According to OFR2, BaY2Ag3 (P4/mmm) has a density of states within about 0.2 eV of the Fermi level of 0.723 states/eV per atom. At the r2SCAN level, monoclinic MgRh6Cu (C2/m) shows a bulk modulus of 222 GPa. According to PBEsol, ScIn2N3 (Imm2) has a transverse speed of sound in a polycrystal of 2.805 km/s and an elastic Debye temperature of 380.6 K. According to r2SCAN, tetragonal Fr5CuO2Te (P4/mmm) has a lowest optical phonon at the zone centre (negative if imaginary) of 25.88 cm⁻¹.